{"compound": "β-GaSe", "space_group": "P63/mmc", "system": "at 300 K", "method": "r2SCAN+rVV10", "median mean free path of heat-carrying phonons [nm]": 140, "κ-weighted median phonon speed [km s⁻¹]": 2.1, "median heat-carrier lifetime [ps]": 51}